Q: What does r2SCAN+U give for Rb2UCl6 (rubidium hexachlorouranate(IV)) (space group C2/m)?
A: The energy above the convex hull is 0.0 meV/atom and the density is 3.50 g/cm³.

Task: estimate the r2SCAN+U+rVV10 result for Rb2CaMnBr6 (space group R-3).
Answer: energy above the convex hull 21 meV/atom and density 3.83 g/cm³

Q: What does r2SCAN+rVV10 give for CsMnScSe3 (space group Cmcm)?
A: The energy above the convex hull is 10 meV/atom, the crystal binding energy relative to isolated atoms is 4.35 eV atom⁻¹ and the density is 4.65 g/cm³.

Q: What does r2SCAN+U give for Na2MnSi2O6 (space group Pnnm)?
A: The energy above the convex hull is 14 meV/atom and the density is 3.22 g/cm³.

Q: What does r2SCAN+U give for Ra4Mn3AmO12 (space group R-3m)?
A: The energy above the convex hull is 0.0 meV/atom, the density is 8.61 g/cm³ and the DFT+SOC formation energy is -2.670 eV atom⁻¹.

Q: What does r2SCAN+U give for Sr3LaV2O8 (space group Amm2)?
A: The energy above the convex hull is 0.0 meV/atom and the density is 5.61 g/cm³.

Q: What does r2SCAN give for AgCu2TaS4 (space group P-42m)?
A: The energy above the convex hull is 0.0 meV/atom, the crystal binding energy relative to isolated atoms is 4.49 eV atom⁻¹, the density is 4.93 g/cm³ and the DFT+SOC formation energy is -0.681 eV atom⁻¹.

Q: What does r2SCAN+rVV10 give for Cs2NaLi3As2 (space group Pm)?
A: The energy above the convex hull is 28 meV/atom, the crystal binding energy relative to isolated atoms is 2.35 eV atom⁻¹ and the density is 3.40 g/cm³.